Simulation summary

With r2SCAN, we obtain for tetragonal Mg$_2$Ir$_5$InSi$_2$ (No. 127) an absorption cross section per unit volume of a small sphere in water from 400 to 700 nm of 19 μm²/μm³ and an absorption cross section per unit volume of a small sphere in water from 700 to 1350 nm of 6.0 μm²/μm³.

With r2SCAN, we obtain for trigonal Ti$_2$TaC$_3$ (No. 164) a lowest zone-centre optic mode frequency (negative when imaginary) of 131.6 cm⁻¹.